Calculated properties

- InTe in P-6m2: r²SCAN n (E ⊥ c) 2.960, refractive index nc (E ∥ c) 2.851
- LaScO2S in P4mm: r²SCAN n (E ⊥ c) 2.171, refractive index nc (E ∥ c) 2.142
- WO₂F₂ in Pmc2₁, orthorhombic: r2SCAN and r2SCAN+rVV10 refractive index na (E ∥ a) 1.383, nb 1.719, refractive index nc (E ∥ c) 1.744
- CdZnTe2 in Cm: r²SCAN nb 2.770, index of refraction (polarization at polar angle 81° from z, azimuth 0° from x) 2.772, refractive index nc (E ∥ c) 2.788
- InSnO₂F in P4mm, tetragonal: r2SCAN and r2SCAN+rVV10 n (E ⊥ c) 2.146, refractive index nc (E ∥ c) 2.064